With DFT (r2SCAN), we obtain for Am$_2$Ti$_2$O$_7$ (Cmc2$_1$) a net magnetic moment of 12.00 μB per formula unit.

With DFT-PBEsol, we obtain for Ba$_2$TiMnO$_6$ (P4/mmm) (remark: not the ground state) a net magnetic moment of 3.0 μB per formula unit.

Calculations on Li$_2$BeS$_2$ (P$\bar{4}$m2) with r2SCAN+rVV10 yield a net magnetic moment of 0.00 μB per formula unit.

With r2SCAN+rVV10, we obtain for SrCdSbH (P3m1) a net magnetic moment of 0.00 μB per formula unit.

Calculations on MnAl$_2$Ge (Cmcm) with r2SCAN-L (remark: other calculations of this phase find no net moment) yield a total magnetic moment of 0.73 μB/formula unit.

With DFT (r2SCAN), we obtain for Y$_2$Fe$_3$Si$_4$ (Ibam) a magnetic moment of 0.59 μB per formula unit.

With DFT (r2SCAN), we obtain for KFeP$_2$S$_7$ (C2) a total magnetic moment of 0.00 μB/formula unit.

With hybrid DFT (HSE06), we obtain for NiF2 (Pbcn) a net moment of 0.00 μB/formula unit.

Calculations on Pt$_6$Ni$_2$Al (C2/m) with DFT (r2SCAN) yield a magnetic moment of 2.56 μB per formula unit.

Calculations on corundum-type Ti$_2$O$_3$ (R$\bar{3}$c) with DFT (r2SCAN) yield a M$_{tot}$ per f.u. of 0.00 Bohr magnetons.

With DFT (r2SCAN), we obtain for LaYb$_2$N$_3$ (P2$_1$/m) (remark: the magnetic order is undecided) a M$_{tot}$ per f.u. of 0.00 Bohr magnetons.

Calculations on L21 Ni$_2$TiGa with rev-vdW-DF2 yield a net magnetic moment of 0.00 μB per formula unit.

Calculations on Tl$_2$MgNiCl$_6$ (P4/mmm) with r2SCAN+rVV10 yield a total spin moment of 0.00 μB/formula unit.

Calculations on RuNi$_6$Cu (P4/mmm) with DFT (LDA) yield a net magnetic moment of 0.31 μB/formula unit.

With rMGGAC, we obtain for Cs$_2$MoI$_3$Br$_3$ (P$\bar{3}$m1) (remark: another spin order may be lower) a magnetic moment per formula unit of 2.00 μB.

With r2SCAN+rVV10, we obtain for 2H-MoS2 (P63/mmc) a total magnetic moment of 0.00 μB per formula unit.